Calculated properties

Al₂Au₂Mg (P-3m1, No. 164) by DFT (r2SCAN) → volume of the unit cell 90.70 Å³, number of atoms in the cell 5
Cu₄NaSe₂S₂ (P3m1, No. 156) by DFT (r2SCAN) → unit cell volume 161.8 Å³, number of formula units Z 1, volume per atom 17.98 Å³
Bi₂SnMg (P4/mmm, No. 123) by MS-B86bl → volume of the conventional unit cell 111.1 Å³, number of atoms in the cell 4
SnCuBaGe₂ (I4mm, No. 107) by DFT (PBEsol) → unit-cell volume (10 atoms) 224.3 Å³
Ge₃Si₅ (P3m1, No. 156) by GFN1-xTB (tight binding) → unit cell volume (8 atoms) 183.0 Å³
Pd₃HfSc₂Ge₃ (Amm2, No. 38) by DFT (r2SCAN) → volume of the conventional unit cell (18 atoms) 306.3 Å³, volume per atom 17.02 Å³
SnSi₄ (C2/m, No. 12) by DFT (PBEsol) → unit cell volume 450.3 Å³, number of formula units Z 4, volume per atom 22.52 Å³
TiZrGe (P-62m, No. 189) by DFT (r2SCAN) → conventional cell volume 163.1 Å³, number of formula units Z 3
Zn₂Ba (Imma, No. 74) by DFT (r2SCAN) → cell volume V (12 atoms) 309.1 Å³, volume per atom 25.76 Å³
NaNCO (R3m, No. 160) by DFT (PBEsol) → cell volume (hexagonal axes) 170.2 Å³, number of formula units Z 3
BiPb₂ScS₆ (Fm-3m, No. 225) by PET-MAD-S 1.6 (machine-learned potential) → conventional cell volume (Z = 4) 1026 Å³
ScCu2 (I4/mmm) by DFT (PBE) → volume of the unit cell 90.86 Å³, number of formula units Z 2